Calculated properties

Q: What does r2SCAN meta-GGA give for LiNbO3-type magnesium metastannate?
A: The magnetic moment is 0.00 μB/formula unit.

Q: What does r²SCAN+rVV10 give for As2La4O4S5 in P1, no. 1?
A: The net magnetic moment is 0.00 μB/formula unit.